r²SCAN shifted to the HSE06 gap + SOC run on Bi1 Mg2 O6 P1 [Cmcm] finished: photon energy hν at the 1 per micron onset of direct absorption = 4.62 eV, computed energy difference ΔE (absorption onset minus band gap) = 0.01 eV, photon energy hν at the 10 per micron onset of direct absorption = 4.88 eV, direct-transition absorption coefficient α(589 nm) = 0.00 per μm, theoretical maximum power conversion efficiency of a 0.5 μm thick solar cell from direct absorption = 0.0 %
HSE06 + SOC run on Ag2ZnSnS4 [I-4] finished: thermopower S (undoped, a direction, 900 K) = -620 uV/K, intrinsic S_cc(900 K) = -637 uV/K
DFT-HSE06 run on 1T-ZrSe2 [P-3m1] finished: top Γ-point phonon frequency ν_max with the long-range dipole-dipole (LO-TO) correction = 268 cm-1
r²SCAN with HSE06 band edges run on B1 MgS, Zn-for-Mg substitution (Zn(Mg)) finished: number of unpaired spins in charge state +1 = 1, number of unpaired spins in charge state 0 = 0.00